DFT results

tetragonal Fr₅HBr₄ (space group I4/m) / PET-MAD-S 1.6 (machine-learned potential) / volume of the conventional unit cell 933.5 Å³ / number of atoms in the cell 20
orthorhombic BaLa₂CrN₄ (space group Cmcm) / DFT-r2SCAN / cell volume (32 atoms) 563.8 Å³ / volume per atom 17.62 Å³
trigonal ordered Cd₀.₅Hg₀.₅S (space group P3m1) / DFT-PBEsol / unit cell volume 100.8 Å³ / number of atoms in the cell 4
Ca16N8SeF7 (space group P-1) / DFT-HSE06 / conventional cell volume 525.4 Å³ / number of atoms in the cell 32
AlGa2Nb3N8 (space group Pm) / rev-vdW-DF2 / conventional cell volume 195.1 Å³ / number of atoms in the cell 14 / volume per atom 13.94 Å³
tetragonal Mg₄Bi₂N (space group I4/mmm) / DFT-PBEsol / cell volume V 282.3 Å³ / number of formula units Z 2
orthorhombic IrNi₃ (space group Pmm2) / BLYP / unit cell volume (Z = 1) 50.62 Å³ / volume per atom 12.66 Å³
cubic titanium(IV) carbide / revPBE / unit-cell volume (8 atoms) 82.61 Å³ / volume per atom 10.33 Å³
zinc blende scandium(III) nitride / DFT-PBEsol / cell volume V (Z = 4) 113.9 Å³
tetragonal B₂AsP (space group P4̄m2) / GFN1-xTB (tight binding) / volume of the conventional unit cell (4 atoms) 50.13 Å³
tetragonal LiCdIn₂ (space group P4/mmm) / DFT-r2SCAN / cell volume V 87.00 Å³ / number of atoms in the cell 4
Sn2GeSeTe2 (space group P3m1) / DFT-PBE / unit cell volume 178.3 Å³ / number of atoms in the cell 6 / volume per atom 29.72 Å³
Sr2PtAl (space group R3m) / DFT-PBEsol / cell volume (hexagonal axes, 12 atoms) 394.0 Å³ / volume per atom 32.84 Å³
cubic strontium tin oxide (space group Pm3̄m) / DFT-PBE / cell volume V 69.26 Å³ / number of atoms in the cell 5 / volume per atom 13.85 Å³
Ba₂FeWO₆ double perovskite (space group Fm3̄m) / DFT-PBEsol / cell volume (Z = 4) 520.0 Å³ / volume per atom 13.00 Å³
monoclinic C₇H₈ClNO (space group P2₁/c) / r2SCAN+rVV10 / cell volume V 709.9 Å³ / number of formula units Z 4